Simulation summary

## GaAlAu4Ba2Ge2 [C222]
rev-vdW-DF2 results
unit cell volume: 471.0 Å³
number of formula units Z: 2
volume per atom: 23.55 Å³

## CrFeSr2O5 [Pmc2_1]
r2SCAN+U results
unit cell volume: 240.7 Å³
number of atoms in the cell: 18

## HfSi7C8 [Pm]
DFT (PBEsol) results
unit cell volume (Z = 1): 175.5 Å³
volume per atom: 10.97 Å³

## Sn4InCa [Cmmm]
r2SCAN meta-GGA results
unit cell volume (Z = 2): 328.1 Å³

## 3C-SiC [F-43m]
PBEsol+D3(BJ) results
cell volume: 82.48 Å³
number of formula units Z: 4

## Mg4Na3RbF12 [Im-3]
r2SCAN meta-GGA results
unit cell volume (40 atoms): 471.2 Å³

## MnCaGe [Pnma]
r2SCAN meta-GGA results
conventional cell volume: 252.2 Å³
number of formula units Z: 4

## Ag2Al2Se2TeS [P1]
DFT (PBEsol) results
volume of the unit cell (8 atoms): 194.9 Å³
volume per atom: 24.37 Å³

## L21 InTiNi2
r2SCAN+D4 results
volume of the unit cell: 221.6 Å³
number of atoms in the cell: 16
volume per atom: 13.85 Å³

## BeEuSm2O5 [P2_1/c]
r2SCAN meta-GGA results
unit cell volume: 441.0 Å³
number of atoms in the cell: 36

## Lu2C2N4O [C2/c]
PET-OMAD-S (machine-learned potential) results
unit cell volume: 400.8 Å³
number of atoms in the cell: 36
volume per atom: 11.13 Å³

## In4CuAu2 [R-3m]
PET-OMat-S (machine-learned potential) results
volume of the unit cell (hexagonal axes, Z = 3): 480.5 Å³

## CaCsAt3 [P6_3/mmc]
r2SCAN meta-GGA results
volume of the unit cell: 506.9 Å³
number of atoms in the cell: 10

## Ca5Ni2P [I4/mcm]
r2SCAN meta-GGA results
unit cell volume: 783.0 Å³
number of atoms in the cell: 32

## YRe2 [P63/mmc]
r2SCAN meta-GGA results
unit cell volume (12 atoms): 222.8 Å³

## WGeSi2O8 [Pmmm]
r2SCAN meta-GGA results
conventional cell volume (12 atoms): 110.0 Å³

## Bi4S3OTe2 [C222]
SevenNet-l3i5 (machine-learned potential) results
unit cell volume: 521.9 Å³
number of formula units Z: 2

## SrGe6 [R-3m]
r2SCAN+rVV10 results
unit cell volume (hexagonal axes, Z = 3): 500.2 Å³
volume per atom: 23.82 Å³

## MnTe2 (manganese ditelluride) [Pnnm]
r2SCAN meta-GGA results
cell volume V: 171.1 Å³
number of formula units Z: 2
volume per atom: 28.52 Å³

## SnLa2BaO6 [R3]
r2SCAN meta-GGA results
volume of the conventional unit cell (hexagonal axes): 507.1 Å³
number of formula units Z: 3
volume per atom: 16.90 Å³

## Pb2KCsO3 [C2]
HSE06 hybrid DFT results
unit-cell volume (Z = 4): 707.6 Å³

## VSeCl [P21/m]
HSE06+D3(BJ) results
remark: doubtful: the cell isn't fully relaxed
unit cell volume: 121.1 Å³
number of formula units Z: 2

## AgIrZr4 [P4/mmm]
r2SCAN meta-GGA results
unit cell volume: 122.5 Å³
number of formula units Z: 1

## HgPtTe [F-43m]
r2SCAN+rVV10 results
volume of the conventional unit cell: 276.0 Å³
number of formula units Z: 4

## Hf4CO [I41md]
DFT (PBEsol) results
cell volume (24 atoms): 370.7 Å³

## Cu3Au-type Mn3Ge
DFT (PBEsol) results
cell volume (Z = 1): 46.39 Å³

## alpha-magnesium bismuthide
PET-OMAD-S (machine-learned potential) results
cell volume V: 137.8 Å³
number of atoms in the cell: 5

## AlGa4P5 [Imm2]
DFT (PBEsol) results
volume of the conventional unit cell: 403.7 Å³
number of atoms in the cell: 20
volume per atom: 20.19 Å³

## CaGe2S3 [P-3m1]
r2SCAN meta-GGA results
cell volume: 126.7 Å³
number of atoms in the cell: 6
volume per atom: 21.12 Å³

## Au2MnZr [P4/mmm]
r2SCAN meta-GGA results
unit cell volume (Z = 1): 72.40 Å³

## InCd2N [R-3m]
DFT (PBEsol) results
unit cell volume (hexagonal axes): 218.9 Å³
number of atoms in the cell: 12

## Sn3HfO8 [I-42m]
r2SCAN+rVV10 results
volume of the unit cell (24 atoms): 270.0 Å³